cubic ETO by PBE -> cell volume 60.59 Å³, number of formula units Z 1, volume per atom 12.12 Å³
tantalum phosphide (TaP) (space group I4_1md, No. 109) by PBE -> volume of the conventional unit cell 126.6 Å³, number of formula units Z 4
2H-Si0.5Ge0.5 by GFN1-xTB (tight binding) -> cell volume V (4 atoms) 92.63 Å³, volume per atom 23.16 Å³
Ga3SiSn4Bi4 (space group Cm, No. 8) by r2SCAN -> cell volume (Z = 2) 645.0 Å³
Hf3MoSe6 (space group R-3, No. 148) by SevenNet-l3i5 (machine-learned potential) -> unit cell volume (hexagonal axes, Z = 3) 664.9 Å³
In3GaAl2As6 (space group Pmm2, No. 25) by PBEsol -> unit cell volume 304.5 Å³, number of formula units Z 1
NaYS4 (space group P4/nbm, No. 125) by rev-vdW-DF2 -> unit cell volume 244.8 Å³, number of atoms in the cell 12
wurtzite gallium antimonide (space group P6_3mc, No. 186) by PBEsol -> volume of the unit cell 114.2 Å³, number of atoms in the cell 4